Computed values

When orthorhombic PdKRbCl4 (space group Pmmm) is calculated with PET-MAD-S 1.6 (machine-learned potential), the cell volume (Z = 1) is 215.9 Å³ and the volume per atom is 30.84 Å³.
When monoclinic Ti4CoS8 (space group C2/m) is calculated with r²SCAN, the cell volume (26 atoms) is 459.4 Å³ and the volume per atom is 17.67 Å³.
When triclinic K3RbI4Br2Cl2 (space group P1) is calculated with PET-MAD-S 1.6 (machine-learned potential), the cell volume is 484.8 Å³ and the number of formula units Z is 1.
We ran GGA-PBEsol on rhombohedral RuW4Nb2Ta (space group R-3m) and found that its cell volume (hexagonal axes) is 384.9 Å³ and its number of formula units Z is 3.
We ran PET-OMat-S (machine-learned potential) on orthorhombic gadolinium(III) telluride (space group Pnma) and found that its cell volume (Z = 4) is 632.6 Å³.
When CaPbPBr (space group Pmm2) is calculated with GGA-PBEsol, the cell volume (4 atoms) is 147.8 Å³.
We ran HSEsol+SOC on tetragonal AgY4La (space group P4/mmm) and found that its cell volume (6 atoms) is 182.4 Å³ and its volume per atom is 30.41 Å³.
We ran HISS+SOC on rhombohedral rubidium oxide (space group R-3m) (remark: doubtful: it relaxed to a cell whose proportions differ from the given one's by over 8%) and found that its cell volume (hexagonal axes, 18 atoms) is 547.1 Å³ and its volume per atom is 30.39 Å³.
When Na2SrAs2 (space group I4/mmm) is calculated with HSEsol, the cell volume is 248.1 Å³ and the number of atoms in the cell is 10.
When monoclinic Ge9SnSi2 (space group Cm) is calculated with GFN1-xTB (tight binding), the cell volume (Z = 2) is 586.5 Å³.
We ran GGA-PBE on C15 Zn2Zr and found that its cell volume is 405.2 Å³, its number of formula units Z is 8 and its volume per atom is 16.88 Å³.
When trigonal Zn5Sm2As6 (space group P3m1) is calculated with r²SCAN, the cell volume (Z = 1) is 292.2 Å³.
When cubic InCu2Hf (space group Fm-3m) is calculated with PET-OMAD-S (machine-learned potential), the cell volume (16 atoms) is 252.1 Å³.
When Ir2P2TeS (space group P21) is calculated with HSE, the cell volume is 200.6 Å³ and the number of atoms in the cell is 12.
When monoclinic Ag4Sr3BaSe6 (space group Cm) is calculated with N12, the cell volume is 722.5 Å³, the number of formula units Z is 2 and the volume per atom is 25.80 Å³.
We ran PET-OMat-S (machine-learned potential) on tetragonal barium manganese arsenide (space group I4/mmm) (remark: not the ground state) and found that its cell volume (10 atoms) is 202.3 Å³.
We ran r2SCAN+rVV10 on trigonal Nb2Tl4O7 (space group P-3m1) and found that its cell volume is 256.4 Å³ and its number of atoms in the cell is 13.
We ran vdW-DF-C09 on hexagonal boron nitride (space group P-6m2) and found that its cell volume is 33.86 Å³, its number of atoms in the cell is 4 and its volume per atom is 8.466 Å³.
When Ca6Ge8SbO24 (space group C2) is calculated with r²SCAN, the cell volume (156 atoms) is 1875 Å³ and the volume per atom is 12.02 Å³.
We ran LDA on orthorhombic Sc2RbF7 (space group Cmmm) and found that its cell volume (Z = 2) is 269.7 Å³.
We ran MS2 on α-Zn2BaAs2 (space group Pnma) and found that its cell volume (20 atoms) is 451.4 Å³ and its volume per atom is 22.57 Å³.
We ran r²SCAN on AgGe (space group P6/mmm) and found that its cell volume (Z = 3) is 122.8 Å³ and its volume per atom is 20.47 Å³.
When orthorhombic Zn3Pt3Zr2Hf (space group Amm2) is calculated with PET-OMAD-S (machine-learned potential), the cell volume is 303.7 Å³ and the number of atoms in the cell is 18.
When orthorhombic Co3Fe2Ge (space group Cmmm) is calculated with r²SCAN, the cell volume is 139.7 Å³ and the number of formula units Z is 2.